First-principles data

| compound | symmetry | theory | result |
|---|---|---|---|
| Mg₃₀SnVO₃₂ | P4/mmm | r2SCAN+U | magnetic moment at the V site 2.23 Bohr magnetons |
| Y₃MnFe₈ | R3m | DFT-r2SCAN | magnetic moment at the Mn site 3.91 Bohr magnetons |
| CsCu₂GeF₈ | C2/m | DFT-r2SCAN | magnetic moment at the Cu site 0.41 Bohr magnetons |
| NiRh₄CuAl₂ | P4/mmm | DFT-r2SCAN | magnetic moment at the Ni site 1.17 Bohr magnetons; magnetic moment at the Rh site 0.34 Bohr magnetons |
| MnPt4Al3 | R-3m | DFT-r2SCAN | magnetic moment at the Mn site 4.10 Bohr magnetons |
| MnRh4Al3 | I4/mmm | DFT-r2SCAN | magnetic moment at the Mn site 3.90 Bohr magnetons; magnetic moment at the Rh site 0.21 Bohr magnetons |
| ZrNi₁₅Zn₄ | P4/mmm | DFT-r2SCAN | magnetic moment at the Zr site -0.06 Bohr magnetons |
| TlPu(AsO4)2 | C2/m | r2SCAN+U | magnetic moment at the Pu site 2.79 Bohr magnetons |
| LaCoCuGe2 | I-4m2 | DFT-r2SCAN | magnetic moment at the Co site 1.66 Bohr magnetons; magnetic moment at the Cu site 0.06 Bohr magnetons |
| La4RuAl | C2/c | DFT-r2SCAN | magnetic moment at the Ru site 0.06 Bohr magnetons |
| TlUH₂F₈ | P1̄ | r2SCAN+rVV10 | magnetic moment at the U site 0.86 Bohr magnetons |
| Ti₃NbV₈ | R3m | DFT-r2SCAN | magnetic moment at the Nb site -0.08 Bohr magnetons |